formula & symmetry & system & experimental value & functional & remark & result \\
\hline
VNiF$_{8}$ & Pc & - & - & r²SCAN+U & the magnetic order is undecided & largest local moment 0.96 Bohr magnetons; saturation magnetisation μ_0M_s 0.09 T; energetic preference for ferromagnetism over the lowest-lying alternative ordering 0.0 meV per magnetic atom \\
Cd$_{2}$CuCsTe$_{3}$ & Ama2 & - & - & r²SCAN+rVV10 & - & volumetric mass density 5.59 g/cm3; formation energy with respect to competing phases 71 meV atom⁻¹; cohesive energy (E$_{coh}$) 2.72 eV/atom \\
AlGa$_{6}$ & R$\bar{3}$m & - & - & r²SCAN+rVV10 & - & volumetric mass density 6.12 g/cm3; cohesive energy (E$_{coh}$) 3.02 eV/atom; density of states at the Fermi level 0.391 per eV per atom \\
Sn3Ge2SiN8 & Pm & - & - & r²SCAN & - & mean atomic volume 14.1 A^3/atom \\
alpha-B & - & - & B (phase not stated): thermal conductivity = 27.5 W/(m K) (300 K), thermal conductivity = 27 W/(m K) (crystalline); B (rhombohedral, R-3m): thermal conductivity = 27 W/(m K) (298 K) & PET-OMat-S (machine-learned potential) & - & average κ$_{L}$ at room temperature 126.5 W/m·K; κ$_{L}$ (⊥ c, 300 K) 105.6 W/m·K; c-axis component of the lattice thermal conductivity tensor at room temperature 168.2 W/m·K; average lattice thermal conductivity of the isotopically pure crystal at room temperature 152.8 W/m·K \\
RbSeO$_{2}$F & P3$_{1}$ & spin polarization neglected & - & r²SCAN & - & formation enthalpy -1.66 eV/atom \\
Ga$_{2}$MgSc$_{2}$ & P4/mbm & - & - & r²SCAN & - & hyperbolic bandwidth 0.00 eV; C* 7; L* 78; a* (redness/greenness) 1; b* 6; lowest principal plasma energy 3.06 eV \\
CoO$_{2}$ & Pbcn & - & - & r²SCAN & - & bulk modulus K 264 GPa \\
Cs2ZrF6 & Fm-3m & - & - & GGA-PBEsol & - & volumetric mass density 4.01 g/cm3 \\
Mn$_{2}$P & P$\bar{6}$2m & FM ordering & Mn2P (hexagonal, P-62m): ordered moment = 1.68 μB (for Mn, 4.2 K, Mn II site) & LAK & - & DOS near E$_{F}$ (about ±0.2 eV) 0.674 states/eV per atom; spin polarisation near the Fermi level -71.21 %; maximum atom-resolved spin moment 3.163 Bohr magnetons \\
CrCO$_{3}$ & C2/m & - & - & r²SCAN+U & - & largest local moment 3.04 Bohr magnetons; saturation magnetisation μ_0M_s 0.00 T; energetic preference for ferromagnetism over the lowest-lying alternative ordering -14 meV per magnetic atom \\
HfRh3 & Pm-3m & - & - & DFT-LDA & - & DOS near E$_{F}$ (about ±0.2 eV) 0.873 states/eV per atom; average v$_{F}$ 4.413 10⁵ m/s \\
TiCsBr$_{3}$ & P6$_{3}$/mmc & - & - & r²SCAN+U+rVV10 & the magnetic order is undecided & net magnetization 0.00 μ_B/atom \\
Tl2Te3 & Pbam & - & - & r²SCAN & - & net magnetization 0.00 μ_B/atom \\
TiN (110) & - & film thickness 10.5 Å & - & GGA-PBE & - & E$_{surf}$ 2.67 J/m2 \\
Ir$_{5}$La$_{3}$Si & P$\bar{3}$m1 & - & - & GGA-PBE & - & net magnetization 0.00 μ_B/atom \\